Computed values

Task: estimate the PBEsol+DMFT result for AlCo2Si2 in P-3m1.
Answer: Sommerfeld constant 3.965 mJ/(mol K²)